Calculations on monoclinic AuGeTe₄ (space group No. 12) with r²SCAN+rVV10 yield a formation energy from the elements of -0.01 eV per atom. Calculations on rhombohedral Sc₄Pd₂AuZn (space group No. 166) with r²SCAN yield a formation energy from the elements of -0.76 eV per atom. With PET-OMat-S (machine-learned potential), we obtain for NbCr5Mo6 (space group Immm) a formation energy from the elements of 0.07 eV per atom. Calculations on hexagonal KTl (space group No. 194) with GGA-PBEsol yield a formation energy from the elements of -0.08 eV per atom. As measured, KTl (Cmce) has a formation enthalpy of -13.5 kcal/mol (298 K). With SCAN+rVV10, we obtain for rhombohedral In₂Al₅As₄P₃ (space group No. 160) (remark: doubtful: it includes the strain energy of another functional's geometry) a formation energy from the elements of -0.51 eV per atom. With r²SCAN, we obtain for monoclinic Mg₁₃Mn (space group No. 12) a formation energy from the elements of 0.03 eV per atom. Calculations on FeGaAl (space group Pmmm) with MACE-MPA-0 (machine-learned potential) yield a formation energy from the elements of -0.25 eV per atom. With r²SCAN, we obtain for monoclinic Ba₃Ag₃Zn (space group No. 12) a formation energy from the elements of -0.25 eV per atom.